## rhombohedral K3Rh3NpS8 (R-3m)
r2SCAN results
maximum sphere-projected spin moment: 2.87 Bohr magnetons

## tetragonal K4CrCl6 (P4/mnc)
r2SCAN+U+rVV10 results
maximum sphere-projected spin moment: 3.44 Bohr magnetons
mean spin splitting ⟨ΔEs⟩ of the filled bands (topmost 1 eV): 0.000 eV
avg. spin splitting (CBM to CBM + 1 eV): 0.00 eV
energy by which the best altermagnetic configuration is favored over the best non-altermagnetic one: -0.2 meV per magnetic atom

## orthorhombic BaY2NiO5 (Immm)
r2SCAN+U results
maximum sphere-projected spin moment: 1.61 Bohr magnetons

## orthorhombic NbCoAu (Cmcm)
r2SCAN results
maximum sphere-projected spin moment: 1.27 Bohr magnetons

## TlCdFeCl5 (C2/c)
r2SCAN+U+rVV10 results
maximum sphere-projected spin moment: 3.51 Bohr magnetons

## tetragonal Ca2Ni4RuGe3 (P-4m2)
r2SCAN results
maximum sphere-projected spin moment: 0.97 Bohr magnetons

## monoclinic KNa3TcO5 (C2/m)
r2SCAN results
maximum sphere-projected spin moment: 0.44 Bohr magnetons

## MgMn10N8 (C2/m)
r2SCAN results
maximum sphere-projected spin moment: 3.31 Bohr magnetons

## tetragonal V5Rh4Ir (P4/mmm)
r2SCAN results
maximum sphere-projected spin moment: 0.80 Bohr magnetons

## cubic MnFeRuGe (F-43m)
r2SCAN results
maximum sphere-projected spin moment: 3.26 Bohr magnetons

## orthorhombic Gd2TiO5
r2SCAN results
maximum sphere-projected spin moment: 6.87 Bohr magnetons
energy by which the best altermagnetic configuration is favored over the best non-altermagnetic one: -0.7 meV per magnetic atom

## Gd2Cl3 (C2/m)
r2SCAN+rVV10 results
maximum sphere-projected spin moment: 7.19 Bohr magnetons
observed: Gd2Cl3 (phase not stated): ordered moment 5.5 μB (single crystal, for Gd, Gd1 site (octahedra bases), not saturated at 14.5 K, neutron diffraction)

## VNi3Ga2 (P4/mmm)
r2SCAN results
maximum sphere-projected spin moment: 1.22 Bohr magnetons

## monoclinic Rb3MnO3 (P2_1/c)
r2SCAN+U results
maximum sphere-projected spin moment: 3.12 Bohr magnetons
energy by which the best altermagnetic configuration is favored over the best non-altermagnetic one: -27 meV per magnetic atom

## cubic K2NaCrH6 (Fm-3m)
r2SCAN results
maximum sphere-projected spin moment: 2.18 Bohr magnetons

## monoclinic K3NpPu2O9 (Cm)
r2SCAN+U results
maximum sphere-projected spin moment: 3.44 Bohr magnetons